| Crystal | Space group | Case | Method | Result |
|---|---|---|---|---|
| monoclinic TiCaBaO4 | P21/m, #11 | - | DFT-r2SCAN | E_hull 98 meV/atom; E_coh 6.14 eV atom⁻¹; theoretical density 4.08 g cm⁻³ |
| K2NiF4-type SnBa2O4 | - | H interstitial defect (H_i), defect formation energy minimized over growth conditions | r2SCAN with HSE06 band edges | defect formation energy ΔH_D,q (q = +1, E_F = E_V) -1.57 eV; defect formation energy ΔH_D,q (q = -1, E_F = E_V) 5.29 eV |
| orthorhombic ordered MgTe0.75Se0.25 | Pmn21, #31 | - | DFT-r2SCAN | ε_∞ (r2SCAN) 4.83 |
| Tl2Nb6VCl18 | R-3 | - | r2SCAN+U | rms displacement of Cl along c at 298 K 0.113 Å; 298 K rms displacement ⟨u_⊥c²⟩^(1/2) of chlorine atoms 0.112 Å |
| hexagonal MnBa3N3 | P63/m, #176 | - | DFT-r2SCAN | elastic stiffness C11 61.0 GPa; elastic stiffness C12 12.1 GPa; elastic stiffness C13 35.7 GPa; elastic stiffness C33 103 GPa; elastic stiffness C44 22.9 GPa |
| monoclinic Pd3Ir2Ti4 | C2/m, #12 | - | DFT-r2SCAN | μ_0M 0.12 T; spin polarization at E_F 27 % |
| trigonal Hf3AsN3 | P-31m, #162 | - | DFT-HSE06 | magnetic moment 0.00 μ_B/atom |
| TaNbRu | P3m1 | - | DFT-r2SCAN | ρλ along the worst axis 15.0 ×10⁻¹⁶ Ω m² |
| orthorhombic Zn2FeMnZr4 | Pmma, #51 | 2/2 SL | DFT-r2SCAN | ΔH_f -0.14 eV atom⁻¹ |
| cubic PtSi | Pm-3m, #221 | - | LAK | density of states within about 0.2 eV of the Fermi energy 0.298 states/eV per atom; avg. Fermi velocity v_F 11.14 10⁵ m/s |
| hexagonal ordered BaAgSb0.5P0.5 | P-6m2, #187 | - | HSE06 + SOC | Seebeck coefficient S_a of the undoped material at room temperature 240 uV/K; Seebeck coefficient S_a of the undoped material at 600 K 100 uV/K; Seebeck coefficient S_a of the undoped material at 900 K 65 uV/K; thermopower S (undoped, c direction, 600 K) -61 uV/K; thermopower S (undoped, c direction, 900 K) -71 uV/K |
| IrSnTe4 | C2/m | - | PET-OMAD-S (machine-learned potential) | ΔH_f -0.21 eV atom⁻¹ |